First-principles data

With r²SCAN+rVV10, we obtain for Ba3TaAs3O (#62) (600 K) a lattice thermal conductivity within one 100 nm grain (a) of 1.1 W/(m K), a lattice thermal conductivity within one 100 nm grain (b) of 0.98 W/(m K) and a lattice thermal conductivity within one 100 nm grain (c) of 0.55 W/(m K).
Calculations on Ca3P6O6N8 (#147) with r2SCAN meta-GGA yield a static dielectric constant of 29.